Calculated properties

Formula, Symmetry, Case, Functional, Remark, Result
Mg₄TiNb₃N₈, R-3m, -, DFT-r2SCAN, -, ω_p 4.56 eV; root-mean-square Fermi velocity 5.50 ×10⁵ m/s; ρ·λ 13.6 ×10⁻¹⁶ Ω m²; lowest plasma frequency ω_p 2.66 eV; maximum plasma energy ħω_p 5.26 eV; resistivity–mean free path product along the best axis 10.3 ×10⁻¹⁶ Ω m²
rock salt BaPo, -, -, DD-RSH-CAM with spin-orbit coupling, -, theoretical VBM–CBM gap 1.7 eV
HfPt₆Sn, P4/mmm, 119Sn Mössbauer spectrum, DFT-r2SCAN, -, isomer shift at Sn nuclei (CaSnO₃ or SnO₂ standard) 1.45 mm/s; Sn quadrupole splitting -0.18 mm/s; principal EFG component V_zz at the Sn site 2.17 ×10²¹ V/m²; tin electric field gradient (EFG) asymmetry parameter 0.00
TmCuMo₂O₈, C2/c, -, DFT-HSE06, 4f levels left out, theoretical minimum direct band gap 1.42 eV
Ba₂NiSi₃, P-62m, -, DFT-r2SCAN, -, free-carrier plasma frequency 2.7 eV; rms Fermi velocity √⟨v_F²⟩ 0.40 ×10⁶ m/s; total DOS at the Fermi level (both spins) 0.43 per eV per atom; electron-phonon interaction constant λ_el-ph 0.38; transport e-ph coupling strength (λ_tr) 0.35; energy below which phonons contribute 50% of the transport coupling constant λ_tr 11 meV
ScMg₃Ag, Pnma, -, DFT-r2SCAN, -, avg. Bader vol. (Sc) 18.1 Å³; avg. Bader vol. (Mg) 14.8 Å³; avg. Bader vol. (Ag) 44.5 Å³
FrNiBr3, P63/mmc, "neutral Ni vacancy, 30-atom cell", r2SCAN+rVV10, -, net spin magnetisation per cell 8 μB; maximum spin magnetic moment on a single atom 1.523 μB
BaCu₃Al₂, Cmcm, -, DFT-r2SCAN, -, mass density 5.68 g/cc; energy above the convex hull of competing phases 48 meV atom⁻¹; cohesive energy 3.69 eV/atom; total density of states (TDOS) at E_F 0.45 per eV per atom
NbPt, Pnma, -, PET-OMat-S (machine-learned potential), -, bulk modulus B 212 GPa
Cu₂Ga₂TeS₃, C2, "copper vacancy, in the growth that favours it most", r2SCAN with HSE06 band edges, -, defect formation energy of the 0 charge state for E_F at the valence band edge 0.76 eV; defect formation energy of the -1 charge state for E_F at the valence band edge 0.81 eV
ScWC₂, R-3m, -, DFT-r2SCAN, -, ΔH_f -0.5 eV/atom
NTe₂O, P-1, -, rVV10, -, bulk modulus B 31 GPa